Computed values

| Crystal | Space group | System | Method | Remark | Result |
|---|---|---|---|---|---|
| amorphous Y₄₀O₆₀ (at.%) | - | electrons trapped by the film itself | hybrid DFT (HSE06) | this method failed its lab check; a learned potential made the glass | standard deviation of the thermodynamic transition level ε(0/-1) with respect to the VBM, over sites 0.13 eV; standard deviation of the thermodynamic transition level ε(-1/-2) with respect to the VBM, over sites 0.24 eV; standard deviation of the thermodynamic transition level ε(0/-2) with respect to the VBM, over sites 0.16 eV |
| Ti2Ta2NbB6 | Cmmm | - | DFT (r2SCAN) | - | ⟨ε_2^inter⟩ (800–2500 nm) 37 |
| cubic Ba₂AlTaO₆ | Fm3̄m, no. 225 | - | r2SCAN+D3(BJ)-ATM | without LO-TO splitting | maximum zone-center phonon frequency (no LO-TO splitting) 789 cm⁻¹ |
| TaNbCo2Si2 | P-4m2 | +1.5% biaxial strain in the (001) plane | hybrid DFT (HSE06) | doubtful: the step to a band edge, which was taken from another method's bands, may not hold here | theoretical electronic band gap 1.61 eV |
| Ni5Ge | Cmmm | (100) surface, 5.3 Å film | PBEsol+DMFT | - | maximum long-time d-shell magnetic moment in the paramagnetic phase 0.543 μ_B; largest unscreened (instantaneous) d-shell local moment 1.030 μ_B; quasiparticle mass enhancement 2.496 |
| monoclinic NH₄NaMnP₂O₇·3H₂O | Cc, no. 9 | - | r2SCAN+U shifted to the HSE06 gap | - | direct-transition absorption onset at α = 1 × 10⁴ cm⁻¹ 6.56 eV; theoretical absorption edge offset above E_g 1.29 eV; direct-transition absorption onset at α = 10 × 10⁴ cm⁻¹ 7.82 eV; α at 589 nm (direct transitions only) 0.00 per μm; photovoltaic efficiency limit of a 0.5 μm film from direct optical transitions 0.0 % |
| C15 NpOs₂ | - | - | DFT (r2SCAN) | - | CIELAB lightness 83; a* value 2; b* 4; C* 4 |
| Sb3O7F | Cmmm | - | DFT (r2SCAN) | - | bulk modulus 212 GPa |
| cubic Sc₂IrCo | Fm3̄m, no. 225 | neutral Sc vacancy defect (VSc), supercell of 32 atoms | DFT (r2SCAN) | doubtful | cell spin magnetic moment 4.698 μ_B |
| cubic LiRhAl₂ | Fm3̄m, no. 225 | - | DFT (r2SCAN) | - | density of states N(E) averaged over approximately E_F ± 0.2 eV 0.349 states/eV per atom; average electron speed at the Fermi level 8.638 10⁵ m/s; polarization-averaged intraband plasma energy 7.353 eV; bulk resistivity × MFP, directional mean 8.344 10⁻¹⁶ Ω m² |
| tetragonal AgCuZnSiTe₄ | I4̄, no. 82 | - | PET-OMat-S (machine-learned potential) | - | bulk modulus 44 GPa |
| CuAgAl | I4mm | - | DFT (r2SCAN) | - | volume-specific absorption cross-section σ_abs/V of a small sphere in H₂O (400–700 nm) 18 μm²/μm³; volume-specific absorption cross-section σ_abs/V of a small sphere in H₂O (700–1350 nm) 3.2 μm²/μm³ |